{"compound": "RhTaO4", "space_group": "I41md", "method": "r2SCAN", "electron Frohlich coupling": 2.25, "electron polaron binding [meV]": 124, "electron polaron mass [m_e]": 3.2, "hole Frohlich coupling": 1.89, "hole polaron binding [meV]": 104, "hole polaron mass [m_e]": 2.2}